First-principles data

## BaMg2AsBi (space group Cm, monoclinic)
PET-OMat-S (machine-learned potential) results
unit cell volume (Z = 2): 312.7 Å³
volume per atom: 31.27 Å³